Calculated properties

Formula & Symmetry & System & Theory & Mean specific surface energy [J m⁻²] & Mean tensile surface stress τ (in-plane average) [N/m] \\
\hline
Bi6MgO8(SO4)2(001) & C2 & a half-occupied layer of O termination above O & r²SCAN & 0.61 & 0.1 \\
SrIrPdGaSn(001) & P4/nmm & Sr termination above Ir and, on the other side, Sn termination above 2 Pd & r²SCAN & 1.01 & 1.3 \\
YPdGe(031) & Imm2 & Y3PdGe2 termination above Pd and, on the other side, Y3PdGe termination above Pd & r²SCAN & 1.18 & 1.0 \\
BaAgInGe2(101) & I-4m2 & a half-occupied layer of Ba termination above Ag and, on the other side, a half-occupied layer of Ba termination above In & r²SCAN & 0.62 & 1.3 \\